PBEsol run on discandium carbide (Sc₂C) (R3̄m, rhombohedral) finished: cell volume V (hexagonal axes) = 155.3 Å³, number of formula units Z = 3